[SevenNet-l3i5+D3(BJ) (machine-learned potential)] Cd5Be2Se2Te5 (R3m): elastic constant C44 = 11.59 GPa, Poisson's ratio (Hill average) = 0.409, longitudinal speed of sound in a polycrystal = 3.154 km/s, transverse speed of sound in a polycrystal = 1.238 km/s, elastic Debye temperature = 135.7 K
[PBEsol+DMFT] PdInF6 (P-1), -1.2% uniaxial strain along [100]: largest lasting moment of a d shell in the paramagnet = 0.893 μB, largest instantaneous moment of a d shell = 1.153 μB
[r²SCAN] MgZnNI (Pnma): field gradient Vzz (Mg) = -5.65 ×10²¹ V/m², field gradient's asymmetry (Mg) = 0.25, quadrupole coupling size (Mg) = 27.2 MHz, highest NQR line (Mg) = 8.06 MHz, field gradient Vzz (Zn) = -22.4 ×10²¹ V/m², field gradient's asymmetry (Zn) = 0.05
[r2SCAN+rVV10] C8H12Cl2CuN6 (P21/c): shear modulus = 7.4 GPa, Young's modulus = 19.3 GPa, Poisson ratio = 0.30, density = 1.77 g/cm³, hydrostatic bulk modulus = 13.6 GPa, universal anisotropy index = 1.8
[r²SCAN] Sc5Pd2 (Ibam): electrons per atom (filled shells, Sc 3d) = 1.8, band centre from the Fermi level (filled shells, Sc 3d) = -1.39 eV, electrons per atom (filled shells, Pd 4d) = 9.2, band centre from the Fermi level (filled shells, Pd 4d) = -3.69 eV
[r2SCAN+rVV10] Mg2SbSe3F (P-3m1): calculated least direct gap = 0.98 eV
[r2SCAN + SOC] Rb2ScSi4O10F (I4/m), p-type carriers: Seebeck coefficient at 600 K (doping 1e+18 per cm³) = 751 μV/K, Seebeck coefficient at 600 K (doping 1e+19 per cm³) = 553 μV/K, Seebeck coefficient at 600 K (doping 1e+20 per cm³) = 354 μV/K, Seebeck coefficient at 600 K (doping 1e+21 per cm³) = 154 μV/K
[GGA-PBEsol] BeMg2Te3 (Cmc21): formation energy = -0.64 eV/atom
[r2SCAN shifted to the HSE06 gap] Rb2MnH5 (P4/mmm): calculated onset above band gap = 0.82 eV, onset of direct absorption at 10 per μm = 3.49 eV, direct absorption at 589 nm = 0.25 per μm, efficiency of an ideal solar cell 0.5 μm thick by direct absorption = 10.4 %
[r2SCAN+rVV10] In5Te3 (Cmcm): mean ε2 of the transitions between bands from 800 to 2500 nm = 27.1, mean absorption of a small sphere in water from 700 to 1350 nm = 2.9 μm² per μm³, mean absorption of a small sphere in water from 400 to 700 nm = 9.4 μm² per μm³
[r²SCAN] ZrTa6Sn6 (P6/mmm): plasma frequency = 2.78 eV, rms Fermi velocity = 3.84 ×10⁵ m/s, resistivity times mean free path = 26.9 ×10⁻¹⁶ Ω m², lowest plasma frequency = 2.43 eV, highest plasma frequency = 2.94 eV, resistivity times mean free path along best axis = 24.3 ×10⁻¹⁶ Ω m²
[r2SCAN+rVV10 shifted to the HSE06 gap] Cs3Er2I9 (P63/mmc): refractive index at long wavelengths = 1.96, electronic permittivity = 3.83, refractive index at 589 nm = 2.03, birefringence at long wavelengths = 0.007, birefringence at 589 nm = 0.009, Abbe number = 19
[r²SCAN] TiPtPdAu(100) slab (I-4m2), t_film = 5.9 Å: work function = 4.68 eV
[r²SCAN] Cd4TeSe3 (P-43m): band edge's slope at 300 K (valence edge at a fixed lattice) = 0.17 meV/K, band edge's zero point shift (valence edge at a fixed lattice) = 28 meV, band edge's shift at 300 K (valence edge at a fixed lattice) = 66 meV
[r²SCAN] AgAsO2 (C2): mean Bader charge (Ag) = 0.56 e, mean Bader charge (As) = 1.84 e, mean Bader charge (O) = -1.20 e
[r²SCAN] Cu5Te2Se2 (C2/m): plasma frequency = 3.30 eV, rms Fermi velocity = 3.64 ×10⁵ m/s, resistivity times mean free path = 17.5 ×10⁻¹⁶ Ω m², lowest plasma frequency = 2.31 eV, highest plasma frequency = 4.07 eV, resistivity times mean free path along best axis = 11.6 ×10⁻¹⁶ Ω m²
[r²SCAN] SrCu2In3 (P6/mmm): volume = 22.0 Å³/atom
[r²SCAN] Au3GaAl (Pmmn): interband ε2 (3 eV) = 11, interband ε2 (5 eV) = 4.5
[HSE] BaLaSb2Se6 (P21/c): calculated band gap = 1.08 eV
[r²SCAN] BiInMoO6 (P-31c): distance to the next valence band = 1.13 eV
[r²SCAN] α-Al2O3 (R-3c), Ge on Al's site next to Ti on Al's site (remark: some electrons of Ge_Al–Ti_Al(-3) may be the host's own): binding energy (positive if they attract) (Ge_Al(-2) + Ti_Al(-1) → Ge_Al–Ti_Al(-3)) = -0.17 eV
[r2SCAN+U] Tl2PbV3F12 (C2/m): magnetisation = 0.12 T, spin polarisation at Fermi level = 23 %
[r2SCAN+U] Ga2VO4 (Imma), at 600 K: frequency below which heat is carried in 100 nm grains (50%) = 102 cm-1, frequency below which heat is carried in 100 nm grains (90%) = 254 cm-1
[r²SCAN] Ba4Ag (Fdd2): states at the Fermi level per eV per atom of its element (Ba 5d) = 0.77, states at the Fermi level per eV per atom of its element (Ag 4d) = 0.025
[HSE] CuNiFe2Cr8S16 (R3m): calculated band gap = 0.87 eV
[r2SCAN shifted to the HSE06 gap] stannite Cu2ZnSiS4 (I-42m): refractive index at 589 nm (across c) = 2.61, refractive index at 589 nm (along c) = 2.69
[r2SCAN+rVV10] a-Hf–Sr–O–N (24.7 at.% Hf, 17.9 at.% Sr, 37.3 at.% O and 20.1 at.% N) (remark: a learned potential made the glass): electronic dielectric constant = 4.44, static dielectric constant = 16.4
[rVV10+U] cubic perovskite CaFeO3 (Pm-3m): volume = 11.2 Å³/atom
[r²SCAN] Sr2GaN (Cmcm): formation energy = -0.55 eV/atom
[r2SCAN+rVV10] Ni2WO5 (P-1): formation energy = -1.79 eV/atom
[r2SCAN+U] SrCoRhO6 (P1): elastic constant (C24) = -1.2 GPa, elastic constant (C25) = -17.6 GPa, elastic constant (C26) = -3.3 GPa, elastic constant (C34) = 0.6 GPa, elastic constant (C35) = 0.2 GPa, elastic constant (C36) = 0.7 GPa
[r2SCAN+rVV10] Y4SnSbTe2 (P2/m): unscreened plasma energy of free electrons = 3.51 eV, least unscreened plasma energy over polarisations = 3.46 eV, lowest plasmon = 15.31 eV, sunlight absorbed by an opaque piece = 62 %, daylight through a 10 nm film = 40 %, width of hyperbolic range = 0.00 eV